{"compound": "LaAgIn3", "space_group": "I4mm", "method": "PBEsol", "bulk modulus [GPa]": 68}
{"compound": "C20H20Cl2MnN4O2", "space_group": "P-1", "method": "r2SCAN+rVV10", "bulk modulus [GPa]": 16}
{"compound": "Ge₂NbRu₃V", "space_group": "R3m, no. 160", "system": "SL with (m, n) = (1, 1)", "method": "PET-OMat-S (machine-learned potential)", "bulk modulus [GPa]": 208}
{"compound": "As₂CoNiSr", "space_group": "I4̄m2, no. 119", "method": "r2SCAN", "bulk modulus [GPa]": 73}